{"compound": "orthorhombic LiBa2Sn6", "space_group": "Cmmm", "method": "r²SCAN", "unit-cell volume [Å³]": 574.9, "number of formula units Z": 2}
{"compound": "orthorhombic ZrPd6In5", "space_group": "Immm", "method": "r²SCAN", "cell volume (24 atoms) [Å³]": 423.4}
{"compound": "monoclinic W4Se5O3", "space_group": "Cm", "method": "PET-MAD-S 1.6+D3(BJ) (machine-learned potential)", "cell volume [Å³]": 417.9, "number of formula units Z": 2}
{"compound": "monoclinic K2Cr3S4", "space_group": "Cm", "method": "r²SCAN", "unit cell volume [Å³]": 431.3, "number of formula units Z": 2, "volume per atom [Å³]": 23.96}